We ran r2SCAN, harmonic on Nd2Pt8Si (Amm2) and found that its highest phonon frequency calculated with r2SCAN is 470 cm^-1, its lowest phonon frequency at cell-doubling wave vectors from r2SCAN (negative values denote imaginary modes) is 25 cm^-1, its upper-to-lower edge frequency ratio of the lowest phonon band gap (r2SCAN, 1 if no gap) is 1.19, its RMS displacement of Pt along one axis at 0 K (r2SCAN) is 0.03029 angstrom, its average force constant of the Pt atoms from the r2SCAN meta-GGA is 195 N/m and its RMS displacement of Pt along one axis at 298 K (r2SCAN) is 0.074 angstrom.

When LiNi4Zn8 (I4/mmm) is calculated with r2SCAN, harmonic, the highest phonon frequency calculated with r2SCAN is 324 cm^-1, the lowest phonon frequency at cell-doubling wave vectors from r2SCAN (negative values denote imaginary modes) is 53 cm^-1, the upper-to-lower edge frequency ratio of the lowest phonon band gap (r2SCAN, 1 if no gap) is 1 and the r2SCAN harmonic volumetric specific heat at 298 K is 2.895 MJ/(m³·K).

When Lu2Ta3N4 (I4/mmm) is calculated with r2SCAN, harmonic, the highest phonon frequency calculated with r2SCAN is 690 cm^-1, the lowest phonon frequency at cell-doubling wave vectors from r2SCAN (negative values denote imaginary modes) is 21 cm^-1 and the ratio of the upper to the lower edge of the first phononic band gap (r2SCAN, 1 if gapless) is 1.29.